First-principles data

| Compound | Symmetry | Functional | Result |
|---|---|---|---|
| Ag$_8$F$_{24}$Rb$_7$ | Pm$\bar{3}$m, cubic | r2SCAN meta-GGA | unit-cell volume 644.7 Å³; number of formula units Z 1 |
| cristobalite-type GeO$_2$ | P4$_1$2$_1$2, tetragonal | r2SCAN meta-GGA | unit-cell volume (12 atoms) 176.5 Å³ |